Calculated properties

| Formula | Theory | Remark | Result |
|---|---|---|---|
| hexagonal WSe2(0001) on orthorhombic RuSb2(010) | r2SCAN+rVV10 | - | work of separation (WoS) 0.33 J/m2; minimum interfacial distance 3.45 Å; dipole potential step across the interface -0.06 eV |
| cubic Xe(100) on orthorhombic Sr2Sn(001) | r2SCAN+rVV10 | - | work of separation (WoS) 0.135 J/m2; minimum interfacial distance 3.64 Å; dipole potential step across the interface -0.543 eV |
| tetragonal CuInSe2(110) on cubic CuI(110) | r2SCAN+rVV10 | - | interfacial separation energy per unit area 0.73 J/m2; minimum distance across the interface 2.34 Å; potential energy step across the interfacial dipole layer 0.19 eV |
| tetragonal CuAl2(110) on cubic PtP2(100) | r2SCAN+rVV10 | this method failed a lab check: work of separation | work of separation (WoS) 2.23 J/m2 |